DFT results

According to r²SCAN, LaAm3N4 (Cmmm) has a magnetic polarization J of 1.61 T and a spin polarization P at the Fermi energy of 99 %.